First-principles data

With N12, we obtain for LuAuGe (space group P63mc) a DOS near EF (about ±0.2 eV) of 0.185 states/eV per atom.
Calculations on Cs₅V₂S₆ (space group C2/c) with r2SCAN+rVV10 yield a formation energy relative to the convex hull of 1 meV atom⁻¹, an E_coh of 3.87 eV atom⁻¹ and a ρ_calc of 3.39 g/cm^3.
With r2SCAN with spin–orbit coupling, we obtain for Li2Sc2HfS6 (space group C2/m) a r2SCAN band gap with spin-orbit coupling of 1.72 eV.
With r2SCAN+U, we obtain for Ni₂CrTi₃(PO₄)₆ (space group R3) (at 600 K) an a-axis lattice thermal conductivity of a single 100 nm grain of 2.1 W/m-K, an intragranular κ_lat along the b axis (grain size 100 nm) of 2.1 W/m-K and a c-axis lattice thermal conductivity of a single 100 nm grain of 1.9 W/m-K.
With r2SCAN with HSE06 band edges, we obtain for the Cr₃Si–4H-SiC(0001̄) interface (remark: this method failed its lab check) a Schottky barrier height for electrons of 1.18 eV and a Schottky barrier height for holes of 1.95 eV.
With r2SCAN+rVV10, we obtain for Y3In3HfSe8 (space group R-3m) a B/G of 1.49, a P-wave velocity VP of 3.59 km/s, a transverse wave speed cT of 2.14 km/s, a mean sound speed of 2.37 km/s, a Debye temperature (ΘD) of 230 K and a minimum lattice thermal conductivity κ_min of 0.47 W/m-K.
With r²SCAN, we obtain for SrPdZn₂Al (space group Imm2) an electric field gradient Vzz at Sr of 3.32 ×10²¹ V/m², an asymmetry parameter of the electric field gradient at Sr of 0.46, an unsigned quadrupole coupling constant (QCC) of Sr of 24.5 MHz, a highest pure quadrupole resonance frequency of strontium of 4.01 MHz, an electric field gradient Vzz at Pd of -2.92 ×10²¹ V/m² and an asymmetry parameter of the electric field gradient at Pd of 0.35.
Calculations on Mg₂Pt₈As (space group P4/mmm) with r²SCAN yield an ε2^inter(0.5 eV) of 58, an ε2^inter(0.75 eV) of 38, an ε2^inter(1 eV) of 32, an ε2^inter(1.25 eV) of 38, an ε2^inter(1.5 eV) of 47 and an ε2^inter(2 eV) of 29.